Simulation summary

When P-3m1 MgCl2(0001) on P63mc ZnO(10-10) is calculated with r2SCAN+rVV10 with HSE06 band edges, the valence offset (film less substrate) is -2.12 eV and the conduction offset (film less substrate) is 2.36 eV.
When the Ca-Zn-Ga compound Ca2ZnGa2 (C2/m, monoclinic) is calculated with DFT-r2SCAN, the wavelength (dip in reflectance) is 420 nm and the reflectance (dip in reflectance) is 48 %.
We ran DFT-r2SCAN on Li3Ga2 (R-3m) and found that its states at the Fermi level per eV per atom of its element (Ga 4s) is 0.031 and its states at the Fermi level per eV per atom of its element (Ga 4p) is 0.35.
We ran DFT-r2SCAN on barium hafnium titanium nitride (Ba2HfTiN4) (P4mm, tetragonal) (T = 600 K) and found that its lattice thermal conductivity within one 100 nm grain (a) is 3.2 W/(m K), its lattice thermal conductivity within one 100 nm grain (b) is 3.2 W/(m K) and its lattice thermal conductivity within one 100 nm grain (c) is 1.9 W/(m K).
When the point defect N_O in beta-La2WO6 (P2_12_12_1, orthorhombic) (lattice site 4a (0.0 0.29 0.82), growth environment most favourable for its incorporation) is calculated with r2SCAN with HSE06 band edges, the formation energy with Fermi level in mid gap is 1.64 eV.
We ran DFT-r2SCAN on the point defect La_Mo in A15 Mo3Ir (substitution level 1/24) and found that its substitution energy is 2.94 eV.
When the V_O–V_O pair in rock salt MgO is calculated with DFT-r2SCAN, the lowest energy found relative to the nearest pair (charge +4, 4.21 Å apart) is 0.21 eV.
When ScRuH3 (Cmc21) is calculated with DFT-r2SCAN, the electron density of states mass is 5.3 m_e, the effective density of conduction states at 300 K is 3.1e+20 per cm³, the distance to the next conduction band is 0.00 eV, the hole mass is 2.8 m_e, the hole density of states mass is 5.5 m_e and the effective density of valence states at 300 K is 3.2e+20 per cm³.
When the Ca-Pd-Bi compound CaPd12Bi3 (P4/mmm, tetragonal) is calculated with DFT-r2SCAN, the interband ε2 (3 eV) is 12 and the interband ε2 (5 eV) is 6.6.
When C14H14BrNO4 (P21) is calculated with r2SCAN+rVV10, the mean Bader charge (C) is 0.15 e, the mean Bader charge (H) is 0.07 e, the mean Bader charge (O) is -0.84 e, the mean Bader charge (N) is 0.45 e and the mean Bader charge (Br) is -0.10 e.
When hafnium manganese boride (HfMn4B2) (Cmmm, orthorhombic) is calculated with DFT-r2SCAN, the volume is 11.4 Å³ per atom.
When hafnium nickel silicide (Hf6Ni16Si7) (Fm-3m, cubic) is calculated with DFT-r2SCAN, the elastic constant (C11) is 379 GPa, the elastic constant (C12) is 133 GPa and the elastic constant (C44) is 112 GPa.